First-principles data

When rhombohedral PtTe (R-3m, No. 166) is calculated with vdW-DF-cx, the density ρ is 11.22 g/cc, the energy relative to competing phases is 52 meV/atom and the DOS at the Fermi level is 0.54 per eV per atom.